DFT results

| formula | space group | experiment | functional | result |
|---|---|---|---|---|
| orthorhombic Y-Sc-Zn compound YSc<sub>5</sub>Zn<sub>6</sub> | Immm | - | r2SCAN | energy above hull 11 meV/atom; cohesive energy 3.15 eV/atom; states at Fermi level 0.77 per eV per atom; unenhanced Sommerfeld coefficient 21.8 mJ/(mol K²); density 5.10 g/cm³ |
| tetragonal scandium iridium phosphide (Sc<sub>2</sub>Ir<sub>5</sub>P<sub>2</sub>) | P4/mmm | - | r2SCAN | energy above hull 0.0 meV/atom; cohesive energy 6.58 eV/atom; states at Fermi level 0.33 per eV per atom; unenhanced Sommerfeld coefficient 6.93 mJ/(mol K²); density 13.66 g/cm³; formation energy with spin-orbit coupling -0.953 eV/atom |
| tetragonal U-Cu-Al compound UCu<sub>4</sub>Al<sub>8</sub> | I4/mmm | density = 6 g/cm³ (CeMn4Al8 type, X-ray) | r2SCAN | energy above hull 0.0 meV/atom; cohesive energy 4.11 eV/atom; states at Fermi level 0.26 per eV per atom; unenhanced Sommerfeld coefficient 7.9 mJ/(mol K²); density 6.00 g/cm³; formation energy with spin-orbit coupling -0.281 eV/atom |
| NiCu4Zn3 | Immm | - | r2SCAN | energy above hull 4 meV/atom; cohesive energy 3.21 eV/atom; states at Fermi level 0.25 per eV per atom; unenhanced Sommerfeld coefficient 4.80 mJ/(mol K²); density 8.84 g/cm³ |
| LiBa2Pb6 | Fm-3m | - | r2SCAN | energy above hull 11 meV/atom; cohesive energy 3.00 eV/atom; states at Fermi level 0.30 per eV per atom; unenhanced Sommerfeld coefficient 6.39 mJ/(mol K²); density 8.69 g/cm³; formation energy with spin-orbit coupling -0.536 eV/atom |
| orthorhombic La-Ni-Ru compound La<sub>4</sub>Ni<sub>3</sub>Ru | Pmm2 | - | r2SCAN | energy above hull 41 meV/atom; cohesive energy 4.75 eV/atom; states at Fermi level 0.72 per eV per atom; unenhanced Sommerfeld coefficient 13.52 mJ/(mol K²); density 7.57 g/cm³ |
| orthorhombic Sc-Mg-Pd compound ScMg<sub>3</sub>Pd<sub>2</sub> | Pmc2<sub>1</sub> | - | r2SCAN | energy above hull 28 meV/atom; cohesive energy 3.45 eV/atom; states at Fermi level 0.54 per eV per atom; unenhanced Sommerfeld coefficient 7.68 mJ/(mol K²); density 4.87 g/cm³ |
| trigonal Sc<sub>3</sub>P<sub>2</sub>Te | P-3m1 | - | r2SCAN | energy above hull 23 meV/atom; cohesive energy 5.15 eV/atom; states at Fermi level 0.25 per eV per atom; unenhanced Sommerfeld coefficient 3.60 mJ/(mol K²); density 4.31 g/cm³; formation energy with spin-orbit coupling -1.631 eV/atom |
| Ba2AlSi | P21/m | - | r2SCAN | energy above hull 39 meV/atom; cohesive energy 3.47 eV/atom; states at Fermi level 0.40 per eV per atom; unenhanced Sommerfeld coefficient 3.72 mJ/(mol K²); density 3.93 g/cm³ |
| tetragonal yttrium cobalt rhodium boride (YCoRh<sub>2</sub>B) | P4/mmm | - | r2SCAN | energy above hull 44 meV/atom; cohesive energy 5.81 eV/atom; states at Fermi level 0.31 per eV per atom; unenhanced Sommerfeld coefficient 3.70 mJ/(mol K²); density 8.68 g/cm³ |
| Ni2PdGa | P4/mmm | - | r2SCAN | energy above hull 85 meV/atom; cohesive energy 4.36 eV/atom; states at Fermi level 0.57 per eV per atom; unenhanced Sommerfeld coefficient 5.36 mJ/(mol K²); density 9.87 g/cm³ |
| tetragonal cobalt nickel copper nitride (CoNi<sub>2</sub>CuN) | P4/mmm | - | r2SCAN | energy above hull 26 meV/atom; cohesive energy 4.54 eV/atom; states at Fermi level 0.57 per eV per atom; unenhanced Sommerfeld coefficient 6.65 mJ/(mol K²); density 8.23 g/cm³ |